Calculated properties

Compound & Symmetry & System & Functional & Remark & Result \\
\hline
AgCuGa2O4 & P-6m2 & p-type carriers & HSE06+SOC & - & Seebeck coefficient at 600 K (doping 1e+18 per cm³) 804 μV/K; Seebeck coefficient at 600 K (doping 1e+19 per cm³) 606 μV/K; Seebeck coefficient at 600 K (doping 1e+20 per cm³) 408 μV/K; Seebeck coefficient at 600 K (doping 1e+21 per cm³) 208 μV/K \\
Ti3Ni4Sb4 & I-42m & holes & HSE06+SOC & - & Seebeck coefficient at 600 K (doping 1e+18 per cm³) 684 μV/K; Seebeck coefficient at 600 K (doping 1e+19 per cm³) 496 μV/K; Seebeck coefficient at 600 K (doping 1e+20 per cm³) 304 μV/K; Seebeck coefficient at 600 K (doping 1e+21 per cm³) 145 μV/K \\
Tc2P3 & C2/m & electrons & r²SCAN+SOC & The undoped crystal's own electrons and holes change the coefficient by 10 μV/K or more up to 10²¹ per cm³ at 300 K, up to 10²¹ at 600 K and up to 10²¹ at 900 K, and the second set's often at heavier doping and lower temperature too. Those values, of which some even have their sign reversed, hang on the overlap, and on giving electrons and holes the same relaxation time. r2SCAN can close a real gap. HSE06 gives these bands no gap & Seebeck coefficient at 600 K (doping 1e+18 per cm³) 8 μV/K; Seebeck coefficient at 600 K (doping 1e+19 per cm³) 8 μV/K; Seebeck coefficient at 600 K (doping 1e+20 per cm³) 7 μV/K; Seebeck coefficient at 600 K (doping 1e+21 per cm³) 4 μV/K \\
Pb2(BO3)Br & P321 & n-type conduction & r²SCAN+SOC & - & Seebeck coefficient at 600 K (doping 1e+18 per cm³) -695 μV/K; Seebeck coefficient at 600 K (doping 1e+19 per cm³) -497 μV/K; Seebeck coefficient at 600 K (doping 1e+20 per cm³) -301 μV/K; Seebeck coefficient at 600 K (doping 1e+21 per cm³) -124 μV/K \\
MgHfNi2Bi2 & I-42d & holes & HSE06+SOC & - & Seebeck coefficient at 600 K (doping 1e+18 per cm³) 74 μV/K; Seebeck coefficient at 600 K (doping 1e+19 per cm³) 192 μV/K; Seebeck coefficient at 600 K (doping 1e+20 per cm³) 118 μV/K \\
BiN2F3 & P21/m & holes & HSE06+SOC & - & Seebeck coefficient at 600 K (doping 1e+18 per cm³) 762 μV/K; Seebeck coefficient at 600 K (doping 1e+19 per cm³) 563 μV/K; Seebeck coefficient at 600 K (doping 1e+20 per cm³) 364 μV/K; Seebeck coefficient at 600 K (doping 1e+21 per cm³) 163 μV/K \\
AgAuTe & C2/m & n-type conduction & HSE06+SOC & - & Seebeck coefficient at 600 K (doping 1e+18 per cm³) 11 μV/K; Seebeck coefficient at 600 K (doping 1e+19 per cm³) 11 μV/K; Seebeck coefficient at 600 K (doping 1e+20 per cm³) 9 μV/K; Seebeck coefficient at 600 K (doping 1e+21 per cm³) -18 μV/K \\
cubic Rb2KGaF6 & - & n-type conduction & HSE06+SOC & - & Seebeck coefficient at 600 K (doping 1e+18 per cm³) -494 μV/K; Seebeck coefficient at 600 K (doping 1e+19 per cm³) -299 μV/K; Seebeck coefficient at 600 K (doping 1e+20 per cm³) -124 μV/K \\
Dion–Jacobson layered perovskite CsLaNb2O7 & - & n-type conduction & r²SCAN+SOC & - & Seebeck coefficient at 600 K (doping 1e+18 per cm³) -592 μV/K; Seebeck coefficient at 600 K (doping 1e+19 per cm³) -394 μV/K; Seebeck coefficient at 600 K (doping 1e+20 per cm³) -200 μV/K; Seebeck coefficient at 600 K (doping 1e+21 per cm³) -42 μV/K \\
InAlS3 & Cmc21 & electrons & r²SCAN+SOC & - & Seebeck coefficient at 600 K (doping 1e+18 per cm³) -588 μV/K; Seebeck coefficient at 600 K (doping 1e+19 per cm³) -391 μV/K; Seebeck coefficient at 600 K (doping 1e+20 per cm³) -205 μV/K; Seebeck coefficient at 600 K (doping 1e+21 per cm³) -84 μV/K \\
Rb2CaH4 & I4/mmm & holes & HSE06+SOC & - & Seebeck coefficient at 600 K (doping 1e+18 per cm³) 775 μV/K; Seebeck coefficient at 600 K (doping 1e+19 per cm³) 576 μV/K; Seebeck coefficient at 600 K (doping 1e+20 per cm³) 378 μV/K; Seebeck coefficient at 600 K (doping 1e+21 per cm³) 182 μV/K \\